DFT results

Task: estimate the r2SCAN, harmonic, at constant volume result for rock-salt ScSe (space group Fm-3m).
Answer: r2SCAN harmonic phonon heat capacity at 298 K 47.4 J/(mol K)

Task: estimate the r²SCAN result for MnPd6Pt2 (space group C2/m).
Answer: E above hull 25 meV per atom, crystal binding energy relative to isolated atoms 4.54 eV atom⁻¹, DOS at the Fermi level 1.39 per eV per atom, band-structure Sommerfeld coefficient γ_band 29.43 mJ/(mol K²), ρ 13.38 g/cm3 and SOC-corrected formation energy -0.188 eV atom⁻¹

Q: What does r²SCAN give for Ta3Mn2Rh (space group P4/mmm)?
A: The E above hull is 95 meV per atom, the crystal binding energy relative to isolated atoms is 6.14 eV atom⁻¹, the DOS at the Fermi level is 0.58 per eV per atom, the band-structure Sommerfeld coefficient γ_band is 8.16 mJ/(mol K²), the ρ is 14.22 g/cm3 and the SOC-corrected formation energy is -0.194 eV atom⁻¹.

Q: What does r²SCAN give for Ti8AlC4 (space group I4/m)?
A: The E above hull is 34 meV per atom, the crystal binding energy relative to isolated atoms is 6.25 eV atom⁻¹, the DOS at the Fermi level is 0.59 per eV per atom, the band-structure Sommerfeld coefficient γ_band is 18.1 mJ/(mol K²) and the ρ is 4.36 g/cm3.